Computed values

DFT-PBEsol run on Ba4Pt (No. 10) finished: cell volume V (Z = 1) = 252.4 Å³
DFT (r2SCAN) run on YTi2N3 (I4/mmm) finished: cell volume (Z = 2) = 135.7 Å³, volume per atom = 11.31 Å³
DFT (r2SCAN) run on O6RuScSr2 (No. 11) finished: unit-cell volume (20 atoms) = 253.8 Å³
DFT (r2SCAN) run on HfNbN2 (Pbcm) finished: conventional cell volume (16 atoms) = 178.1 Å³